Calculated properties

Formula & Symmetry & Method & Result \\
\hline
ordered GaP0.75As0.25 & No. 166 & GFN1-xTB (tight binding) & unit cell volume (hexagonal axes, 24 atoms) 451.6 Å³ \\
LiSb3O4Cl2 & No. 38 & MACE-MPA-0 (machine-learned potential) & conventional cell volume 344.0 Å³; number of atoms in the cell 20 \\
Sn & Cmcm & PET-OMat-S (machine-learned potential) & cell volume V 959.1 Å³; number of atoms in the cell 24 \\
CsRbTlSb & No. 44 & hybrid DFT (HSE06) & volume of the conventional unit cell 357.5 Å³; number of atoms in the cell 8 \\
Mg4LaIr2 & No. 136 & PET-MAD-S 1.6 (machine-learned potential) & volume of the conventional unit cell (14 atoms) 284.6 Å³; volume per atom 20.33 Å³ \\
RuCo2NiPtAl5 & No. 38 & DFT (PBEsol) & volume of the conventional unit cell 248.3 Å³; number of formula units Z 2 \\
HfTi3Ir2Al16 & I4mm & PBEsol+D3(BJ)-ATM & cell volume 687.5 Å³; number of formula units Z 2 \\
TiTaAlC & No. 186 & PET-OMat-S (machine-learned potential) & volume of the unit cell 114.1 Å³; number of atoms in the cell 8 \\